Computed values

Compound  Symmetry  Case  Functional  Surface energy averaged over both terminations [J/m2]  Half the trace of the mean surface stress tensor (tensile positive) [N/m]
Cu2BeSnSe4  I-4  (102) surface, ending in 2 Se over Cu2BeSnSe and, on the other side, ending in Se over Cu2BeSnSe  r²SCAN  0.49  0.5